{"formula": "trigonal KTa(PO4)2", "sg": "P-3, #147", "xc": "DFT-r2SCAN", "total magnetic moment [μB/formula unit]": 0.00}